DFT results

[DFT-r2SCAN] trigonal Ni-Ir compound NiIr₂ (space group P3̄m1) (remark: metallic, and in good metals electrons carry most of the heat): B/G ratio = 1.73, compressional wave velocity = 5.45 km/s, vt = 3.11 km/s, vm = 3.46 km/s, θD = 436 K, minimum lattice contribution to the thermal conductivity = 1.2 W/m-K
[r2SCAN+rVV10 shifted to the HSE06 gap] rhombohedral NaSbTe₂ (space group R3̄m): index of refraction at 589 nm for light polarized perpendicular to the c-axis = 6.11, c-axis refractive index at 589 nm = 4.30
[Meep, on r2SCAN+U with the gap of HSE06] monoclinic neodymium tungsten oxide (Nd₂WO₆) (space group P2/c): wire-grid extinction ratio (ER) at λ = 193 nm = 34.7 dB, wire-grid transmission for the passed polarisation at 193 nm = 29 %
[r2SCAN with HSE06 band edges] RbCu2VS4 (space group Ama2), Si on V's site (remark: further charges may be stable): zero-phonon line for electron capture in charge state 0 = 1.35 eV, reorganisation energy λ for electron capture by a centre of charge 0 = 0.13 eV, PL band maximum ħω_max for radiative capture of a CBM electron in charge state 0 = 1.22 eV, FWHM at 300 K of the luminescence from electron capture by a centre of charge 0 = 0.19 eV
[DFT-r2SCAN] La2Pd3Ge (space group R-3m): computed E_gap = 0.00 eV
[r2SCAN+rVV10] Bi2SeS2 (space group R-3m): volume = 27.2 Å^3/atom
[r2SCAN+U] Ra2La2MnW2O12 (space group R-3m): mh* (ab plane) = 2.3 m₀
[DFT-r2SCAN] monoclinic BaSCNCl (space group P2₁/m), at 300 K: frequency at 50% cumulative lattice thermal conductivity = 36 cm⁻¹
[DFT-r2SCAN] hexagonal La-Ni compound LaNi₂ (space group P6/mmm): interband imaginary permittivity ε″ at 0.5 eV = 54, interband imaginary permittivity ε″ at 0.75 eV = 36, interband imaginary permittivity ε″ at 1 eV = 31, interband imaginary permittivity ε″ at 1.25 eV = 30, interband imaginary permittivity ε″ at 1.5 eV = 34, interband imaginary permittivity ε″ at 2 eV = 25
[DFT-r2SCAN] (001)-oriented orthorhombic CdAsP surface (space group I2₁2₁2₁), terminated by 2 As over P and, on the other side, terminated by P over 2 Cd: mean specific surface energy = 0.63 J m-2, occupied surface-state energy relative to the VBM = 0.12 eV, unoccupied surface-state position below the conduction band edge = 0.52 eV, average isotropic surface stress (positive = tensile) = 0.6 N/m
[DFT-r2SCAN] monoclinic Fe₂Ca₂Si₂C (space group C2/m): volume = 16.0 Å^3/atom
[DFT-r2SCAN] orthorhombic hafnium titanium nitride (HfTi₂N₄) (space group Cmcm) (remark: has imaginary modes; without LO-TO splitting): highest optical phonon frequency at Γ = 731 cm⁻¹